Simulation summary

1. Rh6Sn5Bi (P21/m): DFT-r2SCAN volume of the unit cell 457.2 Å³, number of formula units Z 2
2. NaV2O4 (C2/c): PBE0 volume of the conventional unit cell 330.4 Å³, number of atoms in the cell 28, volume per atom 11.80 Å³
3. BiRhO3 (R-3): DFT-r2SCAN conventional cell volume (hexagonal axes, Z = 6) 456.3 Å³, volume per atom 15.21 Å³
4. Ba2Sr3Pt (Immm): MACE-MPA-0 (machine-learned potential) unit cell volume 597.4 Å³, number of atoms in the cell 12, volume per atom 49.78 Å³
5. SrCaPBr (P4/mmm): DFT-PBE unit-cell volume (4 atoms) 115.8 Å³
6. GaP (P4_2/mnm): PBEsol+D3(BJ) unit-cell volume (Z = 4) 170.0 Å³, volume per atom 21.25 Å³
7. PrAuPb (P6_3mc): PET-OMat-S (machine-learned potential) unit-cell volume (6 atoms) 162.4 Å³
8. Fe5Co4Si3 (P3m1): DFT-r2SCAN cell volume V 129.7 Å³, number of atoms in the cell 12
9. Sn5GeSe6 (C2/m): DFT-r2SCAN unit cell volume (Z = 2) 634.9 Å³
10. Rb2SrMgBi2 (P-4m2): DFT-r2SCAN unit-cell volume 250.4 Å³, number of formula units Z 1
11. dolomite-type CaSn(BO3)2: DFT-r2SCAN unit cell volume (hexagonal axes, 30 atoms) 330.3 Å³
12. KTaAs2 (I-42d): DFT-HSE06 unit cell volume 546.1 Å³, number of atoms in the cell 16
13. SrCa3Ag4 (P4/mmm): DFT-r2SCAN conventional cell volume 209.5 Å³, number of formula units Z 1
14. TaPtNiCu (I-4m2): SevenNet-0 (machine-learned potential) volume of the unit cell (Z = 2) 111.6 Å³
15. Cs3AgAuCl2Br3 (I4mm): DFT (LDA) volume of the unit cell 667.1 Å³, number of formula units Z 2
16. AgAu3In (P2_1/m): DFT-r2SCAN unit cell volume (Z = 2) 182.5 Å³, volume per atom 18.25 Å³
17. NaAg2SbS4 (I-42m): PET-OMAD-S (machine-learned potential) volume of the conventional unit cell (16 atoms) 392.3 Å³, volume per atom 24.52 Å³
18. FeNi5 (Cmmm): DFT-r2SCAN cell volume V 128.8 Å³, number of atoms in the cell 12, volume per atom 10.73 Å³
19. ZrSnPtS6 (P3m1): PET-MAD-S 1.6+D3(BJ) (machine-learned potential) cell volume 190.6 Å³, number of formula units Z 1, volume per atom 21.18 Å³
20. MgLaCu2Zn2 (P-3m1): DFT-PBEsol unit cell volume 108.8 Å³, number of atoms in the cell 6
21. HfTaSe4 (P-1): rev-vdW-DF2 conventional cell volume (6 atoms) 138.8 Å³
22. SnSiO4 (P2): PBE+D3 unit-cell volume 267.7 Å³, number of formula units Z 3
23. YZrN2 (R-3m): DFT-r2SCAN volume of the conventional unit cell (hexagonal axes, Z = 3) 157.7 Å³, volume per atom 13.14 Å³
24. BaCr2As2 (I4/mmm): DFT-PBE unit cell volume (10 atoms) 218.6 Å³